Calculations on electrons in La2Si2O7 [C2/m] with HSE06 + spin-orbit coupling yield a Seebeck coefficient at 300 K (doping 1e+19 per cm³) of -231 μV/K, a Seebeck coefficient at 300 K (doping 1e+20 per cm³) of -82 μV/K and a Seebeck coefficient at 300 K (doping 1e+21 per cm³) of -54 μV/K.
Calculations on hole carriers in Fe₃Al₂Si₃ [#2] with HSE06 + spin-orbit coupling yield a Seebeck coefficient at 300 K (doping 1e+18 per cm³) of 490 μV/K, a Seebeck coefficient at 300 K (doping 1e+19 per cm³) of 296 μV/K, a Seebeck coefficient at 300 K (doping 1e+20 per cm³) of 133 μV/K and a Seebeck coefficient at 300 K (doping 1e+21 per cm³) of 33 μV/K.
With r2SCAN + spin-orbit coupling, we obtain for holes in Ba2Mg3F10 [C2/m] (remark: The holes are so heavy that they may hop rather than move in bands, which the calculation assumes) a Seebeck coefficient at 300 K (doping 1e+18 per cm³) of 742 μV/K, a Seebeck coefficient at 300 K (doping 1e+19 per cm³) of 543 μV/K, a Seebeck coefficient at 300 K (doping 1e+20 per cm³) of 345 μV/K and a Seebeck coefficient at 300 K (doping 1e+21 per cm³) of 151 μV/K.
With HSE06 + spin-orbit coupling, we obtain for electron transport in Ba₂OTe [#129] a Seebeck coefficient at 300 K (doping 1e+18 per cm³) of -385 μV/K, a Seebeck coefficient at 300 K (doping 1e+19 per cm³) of -196 μV/K and a Seebeck coefficient at 300 K (doping 1e+20 per cm³) of -60 μV/K.
With HSE06 + spin-orbit coupling, we obtain for electron transport in Li₂BaMg₂Ge₂ [#166] a Seebeck coefficient at 300 K (doping 1e+18 per cm³) of -57 μV/K, a Seebeck coefficient at 300 K (doping 1e+19 per cm³) of -69 μV/K, a Seebeck coefficient at 300 K (doping 1e+20 per cm³) of -93 μV/K and a Seebeck coefficient at 300 K (doping 1e+21 per cm³) of -27 μV/K.
With r2SCAN + spin-orbit coupling, we obtain for electron transport in Bi₂(SO₄)(TeO₃)₂ [#15] a Seebeck coefficient at 300 K (doping 1e+18 per cm³) of -672 μV/K, a Seebeck coefficient at 300 K (doping 1e+19 per cm³) of -474 μV/K, a Seebeck coefficient at 300 K (doping 1e+20 per cm³) of -279 μV/K and a Seebeck coefficient at 300 K (doping 1e+21 per cm³) of -106 μV/K.
Calculations on hole carriers in La₆WO₁₂ [#148] with r2SCAN + spin-orbit coupling (remark: The holes are so heavy that they may hop rather than move in bands, which the calculation assumes) yield a Seebeck coefficient at 300 K (doping 1e+18 per cm³) of 790 μV/K, a Seebeck coefficient at 300 K (doping 1e+19 per cm³) of 592 μV/K, a Seebeck coefficient at 300 K (doping 1e+20 per cm³) of 394 μV/K and a Seebeck coefficient at 300 K (doping 1e+21 per cm³) of 197 μV/K.
Calculations on holes in ScAl7N8 [Cm] with HSE06 + spin-orbit coupling yield a Seebeck coefficient at 300 K (doping 1e+18 per cm³) of 653 μV/K, a Seebeck coefficient at 300 K (doping 1e+19 per cm³) of 455 μV/K, a Seebeck coefficient at 300 K (doping 1e+20 per cm³) of 262 μV/K and a Seebeck coefficient at 300 K (doping 1e+21 per cm³) of 104 μV/K.
Calculations on electron transport in Ba₃In₂WO₉ [#164] with HSE06 + spin-orbit coupling yield a Seebeck coefficient at 300 K (doping 1e+18 per cm³) of -760 μV/K, a Seebeck coefficient at 300 K (doping 1e+19 per cm³) of -562 μV/K, a Seebeck coefficient at 300 K (doping 1e+20 per cm³) of -364 μV/K and a Seebeck coefficient at 300 K (doping 1e+21 per cm³) of -166 μV/K.
With HSE06 + spin-orbit coupling, we obtain for electrons in SnGeO4 [Cmmm] a Seebeck coefficient at 300 K (doping 1e+18 per cm³) of -310 μV/K, a Seebeck coefficient at 300 K (doping 1e+19 per cm³) of -133 μV/K and a Seebeck coefficient at 300 K (doping 1e+20 per cm³) of -35 μV/K.
Calculations on electron transport in AgGe₂BO₆ [#15] with r2SCAN + spin-orbit coupling yield a Seebeck coefficient at 300 K (doping 1e+18 per cm³) of -375 μV/K, a Seebeck coefficient at 300 K (doping 1e+19 per cm³) of -187 μV/K and a Seebeck coefficient at 300 K (doping 1e+20 per cm³) of -56 μV/K.
Calculations on electron transport in MgAl₂O₄ [#63] with HSE06 + spin-orbit coupling yield a Seebeck coefficient at 300 K (doping 1e+18 per cm³) of -367 μV/K, a Seebeck coefficient at 300 K (doping 1e+19 per cm³) of -180 μV/K and a Seebeck coefficient at 300 K (doping 1e+20 per cm³) of -52 μV/K.
Calculations on electron transport in MgTe₂O₅ [#60] with HSE06 + spin-orbit coupling yield a Seebeck coefficient at 300 K (doping 1e+18 per cm³) of -527 μV/K, a Seebeck coefficient at 300 K (doping 1e+19 per cm³) of -332 μV/K, a Seebeck coefficient at 300 K (doping 1e+20 per cm³) of -158 μV/K and a Seebeck coefficient at 300 K (doping 1e+21 per cm³) of -49 μV/K.
With HSE06 + spin-orbit coupling, we obtain for electron transport in Pt₃Sb [#139] a Seebeck coefficient at 300 K (doping 1e+18 per cm³) of -5 μV/K, a Seebeck coefficient at 300 K (doping 1e+19 per cm³) of -5 μV/K, a Seebeck coefficient at 300 K (doping 1e+20 per cm³) of -5 μV/K and a Seebeck coefficient at 300 K (doping 1e+21 per cm³) of -3 μV/K.
Calculations on electrons in Ba3MgSb2O9 [P63/mmc] with r2SCAN + spin-orbit coupling yield a Seebeck coefficient at 300 K (doping 1e+18 per cm³) of -380 μV/K, a Seebeck coefficient at 300 K (doping 1e+19 per cm³) of -192 μV/K and a Seebeck coefficient at 300 K (doping 1e+20 per cm³) of -62 μV/K.
Calculations on hole carriers in In₄SeS₅ [#59] with HSE06 + spin-orbit coupling yield a Seebeck coefficient at 300 K (doping 1e+18 per cm³) of 543 μV/K, a Seebeck coefficient at 300 K (doping 1e+19 per cm³) of 347 μV/K, a Seebeck coefficient at 300 K (doping 1e+20 per cm³) of 168 μV/K and a Seebeck coefficient at 300 K (doping 1e+21 per cm³) of 59 μV/K.
With r2SCAN + spin-orbit coupling, we obtain for hole carriers in SrVO₂(PO₄) [#14] a Seebeck coefficient at 300 K (doping 1e+18 per cm³) of 674 μV/K, a Seebeck coefficient at 300 K (doping 1e+19 per cm³) of 476 μV/K, a Seebeck coefficient at 300 K (doping 1e+20 per cm³) of 281 μV/K and a Seebeck coefficient at 300 K (doping 1e+21 per cm³) of 106 μV/K.
Calculations on electron transport in MgZn₄Te₅ [#156] with r2SCAN + spin-orbit coupling yield a Seebeck coefficient at 300 K (doping 1e+18 per cm³) of -250 μV/K, a Seebeck coefficient at 300 K (doping 1e+19 per cm³) of -110 μV/K and a Seebeck coefficient at 300 K (doping 1e+20 per cm³) of -44 μV/K.
Calculations on electron transport in Mg₂AsPO₇ [#8] with HSE06 + spin-orbit coupling yield a Seebeck coefficient at 300 K (doping 1e+18 per cm³) of -400 μV/K, a Seebeck coefficient at 300 K (doping 1e+19 per cm³) of -209 μV/K and a Seebeck coefficient at 300 K (doping 1e+20 per cm³) of -67 μV/K.
Calculations on electron transport in ZnBe₂Te₃ [#9] with r2SCAN + spin-orbit coupling yield a Seebeck coefficient at 300 K (doping 1e+18 per cm³) of -493 μV/K, a Seebeck coefficient at 300 K (doping 1e+19 per cm³) of -301 μV/K, a Seebeck coefficient at 300 K (doping 1e+20 per cm³) of -145 μV/K and a Seebeck coefficient at 300 K (doping 1e+21 per cm³) of -41 μV/K.
With HSE06 + spin-orbit coupling, we obtain for hole carriers in Cd₂OS [#36] a Seebeck coefficient at 300 K (doping 1e+18 per cm³) of 622 μV/K, a Seebeck coefficient at 300 K (doping 1e+19 per cm³) of 425 μV/K, a Seebeck coefficient at 300 K (doping 1e+20 per cm³) of 235 μV/K and a Seebeck coefficient at 300 K (doping 1e+21 per cm³) of 71 μV/K.
Calculations on electron transport in Sr₈P₅F [#82] with r2SCAN + spin-orbit coupling yield a Seebeck coefficient at 300 K (doping 1e+18 per cm³) of -384 μV/K, a Seebeck coefficient at 300 K (doping 1e+19 per cm³) of -198 μV/K, a Seebeck coefficient at 300 K (doping 1e+20 per cm³) of -69 μV/K and a Seebeck coefficient at 300 K (doping 1e+21 per cm³) of -20 μV/K.
Calculations on holes in Ag3SbS3 [P21/c] with HSE06 + spin-orbit coupling yield a Seebeck coefficient at 300 K (doping 1e+18 per cm³) of 592 μV/K, a Seebeck coefficient at 300 K (doping 1e+19 per cm³) of 396 μV/K, a Seebeck coefficient at 300 K (doping 1e+20 per cm³) of 216 μV/K and a Seebeck coefficient at 300 K (doping 1e+21 per cm³) of 72 μV/K.
With r2SCAN + spin-orbit coupling, we obtain for electron transport in BaCuScS₃ [#63] (remark: The undoped crystal's own electrons and holes change the coefficient by 10 μV/K or more up to 10¹⁸ per cm³ at 900 K, and the second set's often at heavier doping and lower temperature too. Those values hang on the gap, and on giving electrons and holes the same relaxation time. r2SCAN usually makes a gap too narrow. HSE06 gives these bands a gap of 1.76 eV) a Seebeck coefficient at 300 K (doping 1e+18 per cm³) of -468 μV/K, a Seebeck coefficient at 300 K (doping 1e+19 per cm³) of -273 μV/K, a Seebeck coefficient at 300 K (doping 1e+20 per cm³) of -107 μV/K and a Seebeck coefficient at 300 K (doping 1e+21 per cm³) of -29 μV/K.